First-principles data

At the r2SCAN+U level, CuW2O6 (Immm) shows a magnetic moment of 1.00 μB/formula unit.

At the r²SCAN level, ScCoGa5 (P4/mmm) shows a magnetic moment of 0.00 μB/formula unit.

According to r2SCAN+rVV10, monoclinic Al4CrO5(OH)5 (P21/m) has a magnetic moment of 0.00 μB/formula unit.

At the GGA-PBEsol level, tetragonal SrMg4Ga3 (P4/mmm) shows a magnetic moment of 0.00 μB/formula unit.